First-principles data

| Crystal | Space group | Method | Volume of the conventional unit cell (Z = 4) [Å³] | Volume per atom [Å³] |
|---|---|---|---|---|
| ZnGeN2 (zinc germanium nitride) | #46 | PET-OMat-S (machine-learned potential) | 221.6 | 13.85 |